Formula, Space group, Functional, Result
Pd5AuCu8, Amm2, r2SCAN meta-GGA, unit-cell volume (Z = 2) 369.0 Å³
BaAsBr, No. 9, PET-OMat-S (machine-learned potential), unit-cell volume (12 atoms) 425.2 Å³
V₂GeC, No. 194, vdW-DF2, unit-cell volume 102.2 Å³; number of atoms in the cell 8; volume per atom 12.77 Å³
BaPtH4, C2/c, r2SCAN+rVV10, unit-cell volume (Z = 4) 332.4 Å³
Hf₃MnSe₇, No. 147, r2SCAN+rVV10, unit-cell volume 530.2 Å³; number of atoms in the cell 22
AlZnAsSe, No. 160, PBEsol+D3, unit-cell volume (hexagonal axes) 264.7 Å³; number of formula units Z 3; volume per atom 22.06 Å³
LaAu2ZnCd, F222, r2SCAN meta-GGA, unit-cell volume 443.9 Å³; number of atoms in the cell 20; volume per atom 22.19 Å³
SrTi2GeO6, P4/mmm, r2SCAN meta-GGA, unit-cell volume (Z = 1) 116.9 Å³
O1-NiO₂, -, vdW-DF2, unit-cell volume (Z = 1) 31.88 Å³
Pd₃MnTi₄, No. 123, r2SCAN meta-GGA, unit-cell volume (8 atoms) 119.6 Å³
Cu₃HoBa₂O₆, No. 123, HSE06 hybrid DFT, unit-cell volume 175.9 Å³; number of formula units Z 1
Ga₂HfGe, No. 139, r2SCAN meta-GGA, unit-cell volume (Z = 2) 136.6 Å³
Cs₃AsO₂S₂, No. 44, PET-MAD-S 1.6 (machine-learned potential), unit-cell volume 511.1 Å³; number of atoms in the cell 16
ZrInMgN₃, No. 186, r2SCAN meta-GGA, unit-cell volume 152.9 Å³; number of atoms in the cell 12; volume per atom 12.74 Å³
Ni, No. 194, PET-OMat-S (machine-learned potential), unit-cell volume (4 atoms) 43.16 Å³
Ti2Pt2PbSi, P-4m2, PET-OMAD-S (machine-learned potential), unit-cell volume 110.7 Å³; number of atoms in the cell 6
AlNb₈, No. 139, r2SCAN+SOC, unit-cell volume 320.5 Å³; number of formula units Z 2; volume per atom 17.80 Å³
Zn₂CuAg, No. 59, r2SCAN+SOC, unit-cell volume (8 atoms) 112.4 Å³
Rb2SeCl4I2, I4/mmm, r2SCAN meta-GGA, unit-cell volume (18 atoms) 603.5 Å³; volume per atom 33.53 Å³
orthorhombic LaScO3, Pnma, optB88-vdW, unit-cell volume 267.8 Å³; number of atoms in the cell 20; volume per atom 13.39 Å³
YO₂H₂F, No. 11, r2SCAN+rVV10, unit-cell volume (12 atoms) 113.2 Å³; volume per atom 9.430 Å³
Li₄CdAs₂, No. 166, DFT-LDA, unit-cell volume (hexagonal axes) 338.5 Å³; number of formula units Z 3
MoO₂F, No. 123, r2SCAN+rVV10, unit-cell volume (4 atoms) 57.04 Å³
Ga₃AlN₄, No. 6, PET-OMat-S (machine-learned potential), unit-cell volume 91.72 Å³; number of atoms in the cell 8